Cd_Te in CdMg₃Te₄ (P4̄m2) (at (0, 0.5, 0.63), Wyckoff 2g, synthesis conditions most conducive to this defect) was studied in r2SCAN+rVV10 with HSE06 band edges, where its formation energy with Fermi level at valence band top (charge +2) equals 0.00 eV, its formation energy with Fermi level at valence band top (charge +1) equals 1.26 eV, its formation energy with Fermi level at valence band top (charge 0) equals 2.64 eV, its formation energy with Fermi level at valence band top (charge -1) equals 4.92 eV, its formation energy with Fermi level at valence band top (charge -2) equals 7.69 eV and its formation energy with Fermi level at valence band top (charge -3) equals 11.27 eV.